At the DFT (PBEsol) level, NiAs-type CrSb (remark: other calculations of this phase find no net moment) shows a total magnetic moment per formula unit of 2.87 μB.

At the DFT (r2SCAN) level, CPt2W2 in P63/mmc shows a total magnetic moment per formula unit of 0.00 μB.